Simulation summary

[DFT-r2SCAN] orthorhombic Ti₃GaN (Cmcm, no. 63): magnetic moment = 0.00 μB/formula unit